1. Ga3Pd2RhSc3 (space group P-62m, #189): r²SCAN energy above the convex hull 10 meV/atom, cohesive energy of the solid 4.71 eV per atom, DOS at the Fermi level 0.65 per eV per atom, band-structure Sommerfeld coefficient γ_band 13.77 mJ/(mol K²), mass density 7.20 g/cm3
2. Zr2YAs3 (space group Immm, #71): r²SCAN energy above the convex hull 52 meV/atom, cohesive energy of the solid 5.46 eV per atom, DOS at the Fermi level 0.37 per eV per atom, band-structure Sommerfeld coefficient γ_band 5.28 mJ/(mol K²), mass density 6.37 g/cm3
3. Ga2Pd5Y (space group I4/mmm, #139): r²SCAN energy above the convex hull 10 meV/atom, cohesive energy of the solid 4.58 eV per atom, DOS at the Fermi level 0.24 per eV per atom, band-structure Sommerfeld coefficient γ_band 4.48 mJ/(mol K²), mass density 9.96 g/cm3
4. Ni6AgCo (space group P2/m, #10): PBEsol+DMFT electronic specific-heat coefficient γ 227.60 mJ/(mol K²)
5. Zr6C2O (space group Pnnm, #58): r²SCAN energy above the convex hull 69 meV/atom, cohesive energy of the solid 6.90 eV per atom, DOS at the Fermi level 0.68 per eV per atom, band-structure Sommerfeld coefficient γ_band 14.40 mJ/(mol K²), mass density 6.48 g/cm3
6. TbRu2Si2 (space group I4/mmm): r²SCAN energy above the convex hull 0.0 meV/atom, DOS at the Fermi level 0.42 per eV per atom, band-structure Sommerfeld coefficient γ_band 4.90 mJ/(mol K²), mass density 8.36 g/cm3
7. Ga3Cu4Y2Ge (space group P-4m2, #115): r²SCAN energy above the convex hull 52 meV/atom, cohesive energy of the solid 4.10 eV per atom, DOS at the Fermi level 0.40 per eV per atom, band-structure Sommerfeld coefficient γ_band 9.4 mJ/(mol K²), mass density 7.06 g/cm3
8. GdCeAs (space group I4/mmm, #139): r²SCAN energy above the convex hull 0.0 meV/atom, cohesive energy of the solid 4.79 eV per atom, DOS at the Fermi level 1.00 per eV per atom, band-structure Sommerfeld coefficient γ_band 7.08 mJ/(mol K²), mass density 8.39 g/cm3